Calculated properties

* Cs2Cu(CO3)2 (C2/m): r2SCAN cell volume V (Z = 2) 383.7 Å³